Simulation summary

formula; symmetry; theory; ρλ along the worst axis [×10⁻¹⁶ Ω m²]
HfNb2Mo; #123; r²SCAN; 9.33
MgPtZn; #189; r²SCAN; 13.3